First-principles data

Within r²SCAN+rVV10, Na$_2$CuZr$_2$S$_5$ [R3m, no. 160] is found to have a magnetic moment of 0.00 μB per formula unit.
Within r²SCAN+rVV10, Sb$_4$(P$_2$Se$_6$)$_3$ [P2$_1$/c, no. 14] is found to have a M$_{tot}$ per f.u. of 0.00 Bohr magnetons.
V6CoCu [P-6m2] was studied in WC (remark: another spin order may be lower), where its total magnetic moment equals 0.93 μB per formula unit.
Within r²SCAN+rVV10, HfTi2O6 [I41/amd] is found to have a net moment per formula unit of 0.00 μB.
NaAg$_3$O$_4$ [Pmmm, no. 47] was studied in r2SCAN, where its magnetic moment equals 0.00 μB per formula unit.
MgPd$_3$Co$_2$ [P$\bar{3}$m1, no. 164] was studied in r2SCAN (remark: another spin order may be lower), where its magnetic moment equals 4.47 μB/formula unit.
Within HSE06, AlGeO$_3$ [P$\bar{3}$1m, no. 162] is found to have a total magnetic moment of 0.00 μB/formula unit.
NaVO2 [I41/a] was studied in r2SCAN, where its magnetic moment per formula unit equals 0.00 μB.
Within PBEsol, SrMg$_7$P [I4mm, no. 107] is found to have a magnetic moment of 0.00 μB per formula unit.
zincblende AlAs was studied in r2SCAN, where its magnetic moment equals 0.00 μB/formula unit.
Within r2SCAN, HgCl$_2$ [P4$_2$/mnm, no. 136] is found to have a M$_{tot}$ per f.u. of 0.00 Bohr magnetons.
Within r2SCAN, PrWN3 [Pnma, No. 62] (remark: 4f moments left out) is found to have a magnetic moment per formula unit of 0.00 μB.
Na$_2$Pb$_3$S$_4$ [C2/m, no. 12] was studied in r²SCAN+rVV10, where its magnetic moment equals 0.00 μB/formula unit.
KThPt4 [P6/mmm] was studied in r2SCAN, where its total magnetic moment equals 0.00 μB per formula unit.
Within r2SCAN, K$_4$Pa$_3$Si$_4$O$_{17}$ [C2/m, no. 12] is found to have a magnetic moment of 1.00 μB/formula unit.
Within r²SCAN+U, RbNi$_2$CoO$_6$ [P$\bar{3}$1m, no. 162] is found to have a total spin moment per formula unit of 0.00 μB.